compound & space group & system & theory & electronic DOS in a window of about ±0.4 eV centered on the Fermi energy [states/eV per atom] & DOS spin polarization near E$_F$ [%] & total magnetic moment per cell [Bohr magnetons] & largest atomic spin magnetic moment [Bohr magnetons] \\
\hline
FeIn$_2$O$_4$ & No. 141 & iron-site antimony, substitution level 1/4 & DFT (r2SCAN) & 0.212 & -70.01 & 11.81 & 3.600 \\